DFT (LDA) predicts that Cu₂GaBS₄ (I4̄, No. 82) has a unit cell volume (Z = 2) of 247.5 Å³. PET-MAD-S 1.6 (machine-learned potential) predicts that CaMgS₂ (P4/mmm, No. 123) has a unit cell volume (Z = 1) of 82.37 Å³ and a volume per atom of 20.59 Å³. DFT-PBE predicts that GeSi₂N₄ (P2₁/m, No. 11) has a unit cell volume of 158.7 Å³ and a number of atoms in the cell of 14. DFT-r2SCAN gives BaTi₂Ge₂Te₃ (Cmcm, No. 63) a unit cell volume (32 atoms) of 859.8 Å³. PET-OMat-S (machine-learned potential) gives ordered Hf₀.₇₅Zr₀.₂₅C (R3̄m, No. 166) a unit cell volume (hexagonal axes, 24 atoms) of 303.7 Å³. PET-OMat-S (machine-learned potential) predicts that AgAl (R3̄m, No. 166) has a unit cell volume (hexagonal axes, 6 atoms) of 101.3 Å³ and a volume per atom of 16.88 Å³. DFT-r2SCAN gives Mn₂Fe₅Al (P4/mmm, No. 123) a unit cell volume of 97.44 Å³ and a number of atoms in the cell of 8. DFT-r2SCAN gives Ca₄Se₃ (R3̄m, No. 166) a unit cell volume (hexagonal axes) of 611.6 Å³ and a number of atoms in the cell of 21.